At the r2SCAN+rVV10 level, GdCI in C2/m shows a unit cell volume of 301.9 Å³ and a number of atoms in the cell of 12.